YCuO3 (space group Pbcm, orthorhombic) | r2SCAN shifted to the HSE06 gap | zero-frequency electronic refractive index: 2.37 | optical dielectric constant: 5.62 | index of refraction at 589 nm: 2.61 | long-wavelength birefringence: 0.445 | birefringence at 589 nm: 0.617 | direct absorption onset at α = 1 μm⁻¹: 2.86 eV
La2Au4GeSi3 (space group P-4m2) | r²SCAN | electronic density of states at the Fermi level N(E_F): 0.29 per eV per atom
Ba3GaO (space group Pm-3m, cubic) | PET-OMAD-S (machine-learned potential) | K_0: 35 GPa
SrHg2CdF8 (space group I-4m2, tetragonal) | r²SCAN | m*_DOS (electrons): 0.45 m_e | effective DOS N_c (T = 300 K): 7.6e+18 per cm³ | ΔE to next CB: 2.99 eV | effective mass of a hole (m*_h): 5.4 m_e | hole DOS mass m_dh: 5.4 m_e | effective density of states in the valence band at 300 K: 3.2e+20 per cm³
KCuRhBr6 (space group C2) | r2SCAN+U+rVV10 | nearest-neighbour Cu–Br distance: 2.47 angstrom | nearest-neighbour Rh–Br distance: 2.48 angstrom | nearest-neighbour K–Br distance: 3.20 angstrom
AgSn2InTe4 (space group P2/m, monoclinic), +3% biaxial strain in the (100) plane, other dimensions held | HSE | theoretical bandgap: 0.0 eV
Sr3Ca3GeO8 (space group C2/m, monoclinic) | r²SCAN | lowest optical-branch frequency at the BZ center (negative for an imaginary mode): 76.52 cm-1 | mean clamped-ion dielectric constant: 3.404 | zero-frequency electronic refractive index (directional average): 1.845
BaCo2P2O8 (space group P-3), neutral P vacancy, 39-atom cell | HSE | theoretical largest gap near E_F: 2.251 eV | theoretical highest occupied to lowest unoccupied eigenvalue gap: 2.251 eV | total magnetization of the cell: 23 μB | highest spin moment of any atom: 2.975 μB
Ba2Zr6BCl17 (space group I4/m, tetragonal) | HSE | theoretical bandgap: 1.7 eV
Ca2Pd2Al(001) (space group C2/c, monoclinic), half a layer of Al termination above Ca | r²SCAN | WF: 3.1 eV
BaZnGe (space group P63/mmc, hexagonal) | r2SCAN+rVV10 | ΔE_f: -0.6 eV atom⁻¹
Pd2Ge (space group P4/nmm) | r²SCAN (remark: metallic, and in good metals electrons carry most of the heat) | electronic thermal conductivity from the Wiedemann–Franz law at 300 K: 25 W/m·K | K/G: 3.71 | P-wave velocity V_P: 4.61 km s⁻¹ | S-wave velocity V_S: 2.05 km s⁻¹ | average sound velocity: 2.32 km s⁻¹ | Debye temperature θ_D: 277 K | glass limit of κ_lat: 0.78 W/m·K
Ba5Si2N6 (space group P212121, orthorhombic), substitutional Co impurity at the Si site, site 4a at 0.19 0.63 0.81, in equilibrium with the phases into which the crystal would decompose | r2SCAN with HSE06 band edges (remark: further charges may be stable) | formation energy with the Fermi level at midgap: 1.10 eV
Hf3Fe2Ir (space group P4/mmm, tetragonal) | r²SCAN | d ln M/d ln V: 2.77 | incompressibility K: 174 GPa
Y4PdSe2S (space group P2/m, monoclinic) | r²SCAN | bulk resistivity times mean free path along the axis where the product is largest: 30.0 ×10⁻¹⁶ Ω m²
TlGd2CuS4 (space group Cmcm, orthorhombic) | r2SCAN shifted to the HSE06 gap | n_a(589 nm): 2.79 | RI at 589 nm (along b): 2.76 | n_c(589 nm): 2.85
C28H16Cu2FeN12 (space group P-1), Si on N's site, site 2i at 0.12 0.09 0.86 | r2SCAN+rVV10 with HSE06 band edges | PL FWHM (300 K, hole capture, initial charge -1): 0.26 eV
Ru0.25Ti0.75O2 (space group P42/mnm), random alloy | HSE | theoretical bandgap: 1.8 eV
BaSb2As (space group C2/m, monoclinic) | r2SCAN+rVV10 | elastic constant C46: -2.1 GPa
Sc5Tc2O12 (space group C2/m, monoclinic) | r²SCAN | effective density of states in the valence band at 300 K: 3.8e+20 per cm³ | separation of the two highest valence bands in the VBM spin channel: 0.00 eV | energy separation between the spin-up and spin-down valence-band maxima: 0.20 eV
Cs2KScBr6 (space group Fm-3m) | r2SCAN+rVV10 | cell volume per atom: 37 Å³ per atom
SrCa5O6(010) (space group C2/m, monoclinic), 10.3 Å film | GGA-PBEsol | theoretical bandgap: 2.3 eV
WMoSe4 (space group P-6m2, hexagonal), vacancy on the Se sublattice, site 2i at 2/3 1/3 0.37 | r2SCAN+rVV10 with HSE06 band edges | (0/−) level relative to the valence band maximum: 0.88 eV | (0/−) level's depth below the conduction band minimum: 0.54 eV
NaPbCrCl6 (space group P-31c, trigonal) | r2SCAN+U+rVV10 | magnitude of C_Q(Cl): 20.5 MHz | frequency of the uppermost Cl NQR line: 11.7 MHz